Computed values

[RPBE] intermetallic ScCu2 (#139): volume of the unit cell (Z = 2) = 94.98 Å³
[PET-OMat-S (machine-learned potential)] Pd3Ge (Pnma): volume of the unit cell (16 atoms) = 247.4 Å³
[HSE06] barium strontium cadmium telluride Ba2SrCdTe4 (#10): volume of the unit cell = 304.4 Å³, number of formula units Z = 1
[HSE06] pyrite-type zinc dioxide: volume of the unit cell (Z = 4) = 116.5 Å³, volume per atom = 9.710 Å³
[PET-OMAD-S (machine-learned potential)] BaSi (barium monosilicide) (#63): volume of the unit cell (8 atoms) = 242.0 Å³
[PBEsol] Al6SbAs5 (#8): volume of the unit cell (24 atoms) = 590.6 Å³
[r2SCAN] tantalum vanadium carbide TaV5C4 (#12): volume of the unit cell (20 atoms) = 216.3 Å³
[PBEsol] rock-salt lanthanum monoantimonide (#225): volume of the unit cell (Z = 4) = 268.7 Å³, volume per atom = 33.58 Å³
[r2SCAN] FeGaAlSe4 (I-4): volume of the unit cell (Z = 2) = 340.1 Å³
[AM05] beta1-AlCu3 (#225): volume of the unit cell (16 atoms) = 192.6 Å³, volume per atom = 12.04 Å³
[r2SCAN+D3(BJ)+SOC] ZnMgSeTe (#9): volume of the unit cell = 434.5 Å³, number of atoms in the cell = 16
[MACE-MPA-0 (machine-learned potential)] GaAg2BO4 (#82): volume of the unit cell = 187.3 Å³, number of atoms in the cell = 16
[PBEsol] intermetallic ScMgIn (#107): volume of the unit cell = 132.8 Å³, number of formula units Z = 2
[WC] intermetallic MgNi2Ga (#123): volume of the unit cell (4 atoms) = 51.49 Å³
[r2SCAN] lithium strontium germanide LiSr2Ge6 (#38): volume of the unit cell (18 atoms) = 404.1 Å³
[r2SCAN] yttrium cobalt telluride Y12Co6Te (#204): volume of the unit cell = 928.0 Å³, number of formula units Z = 2, volume per atom = 24.42 Å³
[HSE06] K2HgF5 (P4/mmm): volume of the unit cell (Z = 1) = 161.6 Å³, volume per atom = 20.20 Å³
[HSE12] V4Mo2MnFe (Pmm2): volume of the unit cell (8 atoms) = 102.5 Å³
[PET-OMat-S (machine-learned potential)] intermetallic Hf2FeRh (#123): volume of the unit cell (Z = 1) = 65.95 Å³, volume per atom = 16.49 Å³
[PET-OMat-S (machine-learned potential)] intermetallic NiRu (#166): volume of the unit cell (hexagonal axes, Z = 3) = 74.77 Å³
[PBE] K2TiSe3 (Cmc21): volume of the unit cell = 746.4 Å³, number of formula units Z = 4, volume per atom = 31.10 Å³
[SevenNet-0 (machine-learned potential)] calcium platinum boride CaPt6B2 (#191): volume of the unit cell (9 atoms) = 151.5 Å³
[MACE-MPA-0 (machine-learned potential)] intermetallic TaCoAg2Al4 (#123): volume of the unit cell = 123.1 Å³, number of atoms in the cell = 8
[r2SCAN-L] magnesium zinc yttrium silicide MgZn3Y2Si4 (#69): volume of the unit cell (40 atoms) = 717.5 Å³
[HSE06] MgCuO2 (Cmme): volume of the unit cell (Z = 4) = 151.6 Å³
[r2SCAN+rVV10] Sn5GeSe6 (#12): volume of the unit cell = 624.5 Å³, number of atoms in the cell = 24
[r2SCAN] intermetallic IrPdZn5 (#123): volume of the unit cell (7 atoms) = 105.8 Å³, volume per atom = 15.12 Å³
[PBEsol+D3] HgZn2SSe2 (#119): volume of the unit cell = 275.8 Å³, number of atoms in the cell = 12, volume per atom = 22.99 Å³
[r2SCAN] Ti4V7WO28 (R3): volume of the unit cell (hexagonal axes, Z = 3) = 1904 Å³, volume per atom = 15.87 Å³
[AM05] HfScRh2Cu2Si4 (C222): volume of the unit cell = 290.0 Å³, number of formula units Z = 2
[PBEsol] covellite copper(II) sulphide: volume of the unit cell = 196.3 Å³, number of atoms in the cell = 12, volume per atom = 16.36 Å³
[PET-OMat-S (machine-learned potential)] Si2CGe (#31): volume of the unit cell = 120.5 Å³, number of atoms in the cell = 8